First-principles data

In₃SbO₆ in R-3 by r²SCAN -> ΔE_f -1.5 eV per atom
In₂PuO₆ in P4₂/mnm by r²SCAN -> ΔE_f -2.1 eV per atom
Zn₂P₂S₆ in C2/m by vdW-DF-cx -> ΔE_f -0.4 eV per atom
K₃OsO₄(OH)₂ in P2₁/m by r²SCAN -> ΔE_f -1.5 eV per atom
SrAg₂SiTe₃Se in P1 by GGA-PBEsol -> ΔE_f -0.5 eV per atom
LuₓSc₁₋ₓAg₄ (x = 0.25) in I4/m, configurationally random alloy by r²SCAN -> ΔE_f -0.2 eV per atom
ZnBe₃Te₄ in P-43m by r²SCAN+rVV10 -> ΔE_f -0.5 eV per atom
CaWF6 in P312 by PET-MAD-S 1.6 (machine-learned potential) -> ΔE_f -3.1 eV per atom
Remeika phase La₃Ru₄Sn₁₃ by r²SCAN -> ΔE_f -0.5 eV per atom
Sc₆Co₅Ga in Immm by r²SCAN -> ΔE_f -0.4 eV per atom
Sb₃O₄F in P2₁/c by r²SCAN -> ΔE_f -1.6 eV per atom
C6H7AuN4 in P-1 by r²SCAN+rVV10 -> ΔE_f 0.0 eV per atom